First-principles data

* ordered InTe₀.₅Se₀.₅ (P-6m2): r2SCAN+rVV10 vibrational entropy at 50 K 16.8 J/(mol K), vibrational entropy at 100 K 38.6 J/(mol K), vibrational entropy at 200 K 68.4 J/(mol K), vibrational entropy at 298 K 87.4 J/(mol K), vibrational entropy at 600 K 121.6 J/(mol K), vibrational entropy at 1000 K 147.0 J/(mol K)
* HgIn₄P₄S (R3m): r2SCAN+rVV10 vibrational entropy at 50 K 63 J/(mol K), vibrational entropy at 100 K 138 J/(mol K), vibrational entropy at 200 K 259 J/(mol K), vibrational entropy at 298 K 346 J/(mol K), vibrational entropy at 600 K 511 J/(mol K), vibrational entropy at 1000 K 637 J/(mol K)
* RbScCr₂O₈ (C2/m): r²SCAN vibrational entropy at 50 K 42 J/(mol K), vibrational entropy at 100 K 102 J/(mol K), vibrational entropy at 200 K 205 J/(mol K), vibrational entropy at 298 K 286 J/(mol K), vibrational entropy at 600 K 458 J/(mol K), vibrational entropy at 1000 K 601 J/(mol K)
* Cu₂ZnGeTe₂S₂ (C2): r²SCAN vibrational entropy at 50 K 38.4 J/(mol K), vibrational entropy at 100 K 105.6 J/(mol K), vibrational entropy at 200 K 212.0 J/(mol K), vibrational entropy at 298 K 284.0 J/(mol K), vibrational entropy at 600 K 419.2 J/(mol K), vibrational entropy at 1000 K 520.0 J/(mol K)
* AgIn₄AlSe₈ (P-42m): r2SCAN+rVV10 vibrational entropy at 50 K 102 J/(mol K), vibrational entropy at 100 K 235 J/(mol K), vibrational entropy at 200 K 431 J/(mol K), vibrational entropy at 298 K 560 J/(mol K), vibrational entropy at 600 K 797 J/(mol K), vibrational entropy at 1000 K 974 J/(mol K)
* V₅Ge₃ (P6₃/mcm): r²SCAN vibrational entropy at 50 K 12.0 J/(mol K), vibrational entropy at 100 K 54.4 J/(mol K), vibrational entropy at 200 K 146.4 J/(mol K), vibrational entropy at 298 K 214.4 J/(mol K), vibrational entropy at 600 K 347.2 J/(mol K), vibrational entropy at 1000 K 447.2 J/(mol K)
* Mn₂PtSe₆ (C2/m): r2SCAN+rVV10 vibrational entropy at 50 K 32.4 J/(mol K), vibrational entropy at 100 K 103.5 J/(mol K), vibrational entropy at 200 K 222.3 J/(mol K), vibrational entropy at 298 K 304.2 J/(mol K), vibrational entropy at 600 K 456.3 J/(mol K), vibrational entropy at 1000 K 569.7 J/(mol K)
* BaAgAs (P6₃/mmc): r2SCAN+rVV10 vibrational entropy at 50 K 22.5 J/(mol K), vibrational entropy at 100 K 58.2 J/(mol K), vibrational entropy at 200 K 104.7 J/(mol K), vibrational entropy at 298 K 133.5 J/(mol K), vibrational entropy at 600 K 185.1 J/(mol K), vibrational entropy at 1000 K 223.2 J/(mol K)
* CuZrF6·4H2O (P21/c): r2SCAN+rVV10 vibrational entropy at 50 K 38 J/(mol K), vibrational entropy at 100 K 110 J/(mol K), vibrational entropy at 200 K 246 J/(mol K), vibrational entropy at 298 K 354 J/(mol K), vibrational entropy at 600 K 594 J/(mol K), vibrational entropy at 1000 K 798 J/(mol K)
* Cu₆GeMoS₈ (P6₃mc): r²SCAN vibrational entropy at 50 K 48 J/(mol K), vibrational entropy at 100 K 149 J/(mol K), vibrational entropy at 200 K 334 J/(mol K), vibrational entropy at 298 K 469 J/(mol K), vibrational entropy at 600 K 733 J/(mol K), vibrational entropy at 1000 K 933 J/(mol K)
* Ag₃CuIn₄Te₈ (P-4): r2SCAN+rVV10 vibrational entropy at 50 K 162 J/(mol K), vibrational entropy at 100 K 346 J/(mol K), vibrational entropy at 200 K 590 J/(mol K), vibrational entropy at 298 K 744 J/(mol K), vibrational entropy at 600 K 1019 J/(mol K), vibrational entropy at 1000 K 1222 J/(mol K)
* Zn(C2NF3)2(AsF6)2 (P21/c): r2SCAN+rVV10 vibrational entropy at 50 K 108 J/(mol K), vibrational entropy at 100 K 235 J/(mol K), vibrational entropy at 200 K 451 J/(mol K), vibrational entropy at 298 K 624 J/(mol K), vibrational entropy at 600 K 999 J/(mol K), vibrational entropy at 1000 K 1315 J/(mol K)